compound; space group; case; method; remark; result
N2 O5 Zr4; P1, #1; -; DFT-r2SCAN; -; "hole mass along an axis tilted 17° from [01−1] 1.3 mₑ; hole effective mass at 15 degrees from the direction perpendicular to the bc plane 1.9 mₑ; hole mass along an axis tilted 20° from [011] 3.9 mₑ"
Al7 La3 Pd4; C2/m, #12; -; DFT-r2SCAN; -; C46 3.3 GPa
Sr2Cu2CoO2Se2; I4/mmm; -; DFT-r2SCAN; -; "number of 4p electrons per selenium atom in filled states 5.1; normalized first moment of the occupied Se 4p projected density of states about the VBM -3.70 eV"
V3 W1; Cmcm, #63; -; DFT-r2SCAN; -; "Fermi-level density of states g(E_F) in the presence of SOC 1.08 per eV per atom; cohesive energy E_c including the spin-orbit interaction 5.41 eV atom⁻¹"
Nb3 O24 P6 V1; P1, #1; -; r²SCAN+U; -; "ΔE_hull 0.0 meV per atom; ρ 3.11 g cm⁻³"
Ca2HfSiO6; P21/c; (110) surface; DFT-r2SCAN; -; γ_surf 1.37 J m-2
LiBa2AsO; P21/m; -; r²SCAN+rVV10; -; cell volume per atom 24.7 Å3/atom
Co7 Si6 Y4; Im-3m, #229; -; DFT-r2SCAN; -; "Curie point T_c 200 K; magnetic ordering temperature in the mean-field approximation 242 K; Weiss temperature θ_W 242 K; energy span of the magnon dispersion 109 meV"
Au3 Pt2; R-3m, #166; (0001)-plane biaxial strain: -1%; OFR2; -; "near-Fermi-level density of states (DOS, window half-width ≈ 0.2 eV) 0.436 states/eV per atom; E_strained − E_unstrained 3.062 meV per atom; mean in-plane stress (negative in compression) -3.154 GPa"
MAX-phase Ti2GaC; -; Sc-for-Ti substitution, 1 out of 16; MS-PBEl; doubtful: it includes the strain energy of another functional's geometry; substitution energy E_sub 0.59 eV
Cu1 Ir1 Ti2; P4/mmm, #123; -; DFT-r2SCAN; -; "ω_p 3.80 eV; √⟨v_F²⟩ 2.98 ×10⁵ m/s; bulk resistivity × electron mean free path 11.8 ×10⁻¹⁶ Ω m²; smallest intraband plasma frequency 3.67 eV; largest intraband plasma frequency 4.03 eV; ρ × λ (best axis) 10.9 ×10⁻¹⁶ Ω m²"
beta-tellurium trioxide; -; Te vacancy; DFT-HSE06; further charges may be stable; "(3+/4+) transition level above the valence band 1.36 eV; (3+/4+) transition level below the conduction band 1.57 eV; (2+/3+) triple donor level above the valence band 1.58 eV; (2+/3+) triple donor level below the conduction band 1.35 eV; (+/2+) double donor level above the valence band 2.06 eV; (+/2+) double donor level below the conduction band 0.87 eV"
Pd2 Sc1 Sn2 Ti1; P-4m2, #115; neutral Ti vacancy, under titanium-rich conditions; DFT (LDA); -; energy of formation 2.94 eV
La1 Pd1 Sn2; P21/m, #11; -; DFT-r2SCAN; -; "spectral reflectance R(λ) at 450 nm 47 %; spectral reflectance R(λ) at 550 nm 49 %; spectral reflectance R(λ) at 633 nm 51 %; spectral reflectance R(λ) at 650 nm 52 %"
calcium metagermanate wollastonite; -; -; DFT-HSE06; -; "calculated direct gap E_g^dir 5.56 eV; calculated band gap including spin-orbit coupling 5.42 eV"
strontium trisulfide; P-421m, #113; electron carriers; HSE06 + SOC; -; "max. power factor/τ (T = 300 K) 12 ×10¹⁰ W/(m K² s); max. power factor/τ (T = 600 K) 38 ×10¹⁰ W/(m K² s); max. power factor/τ (T = 900 K) 63 ×10¹⁰ W/(m K² s)"
YGa3; Pm-3m; -; DFT-r2SCAN; -; "elastic constant C44 40.85 GPa; ν (Hill average) 0.260; polycrystalline longitudinal elastic wave velocity v_l 4.469 km/s; shear sound speed (polycrystalline) 2.546 km/s; elastic Debye temperature θ_D 315.1 K"
Li1 Mn1 Ni2; Fm-3m, #225; -; DFT-r2SCAN; without LO-TO splitting; highest Γ-point phonon frequency 477 cm^-1
Hf1 Rh5 Ta2; Pbam, #55; -; DFT-r2SCAN; -; "interband ε_2 at 3 eV 26; interband ε_2 at 5 eV 14"
ordered InSbS1.5Te1.5; P2/m, #10; shear strain of +3.6% between the [100] and [010] directions; DFT (LDA); -; near-Fermi-level density of states (DOS, window half-width ≈ 0.2 eV) 0.240 states/eV per atom
Cr1 Ga1 V2; F-43m, #216; -; DFT-r2SCAN; -; "largest local moment 2.71 Bohr magnetons; J_s 0.21 T; unsigned degree of spin polarisation at E_F 99 %"
Mg1 N1 Ti3; Pm-3m, #221; -; DFT-r2SCAN; -; "number of 3d electrons per titanium atom in filled states 2.9; Ti 3d-band center vs. E_F (occupied states) -1.71 eV; number of 2p electrons per nitrogen atom in filled states 4.2; N 2p-band center vs. E_F (occupied states) -5.37 eV"
Al1 Ge1 N3 Zn1; P61, #169; -; DFT-r2SCAN; -; E_f -0.75 eV atom⁻¹
Al2MoO6; P42/mnm; Al vacancy; r²SCAN with HSE06 band edges; -; "(2-/+) transition level above the valence band 0.68 eV; (2-/+) transition level below the conduction band 1.53 eV; (3-/2-) triple acceptor level above the valence band 0.73 eV; (3-/2-) triple acceptor level below the conduction band 1.48 eV"